Measured properties

Q: What unit cell volume has been measured for GdNi5 (CaZn5 type, P6/mmm, 6 atoms per cell, X-ray diffraction)?
A: 83 Å³.